Simulation summary

With hybrid DFT (HSE06), we obtain for a-Ge26Se67Si7 (remark: a learned potential made the glass) a calculated gap without tail states of 2.376 eV.

Calculations on a-As13Se71Si16 with hybrid DFT (HSE06) (remark: a learned potential made the glass) yield a calculated gap without tail states of 2.565 eV.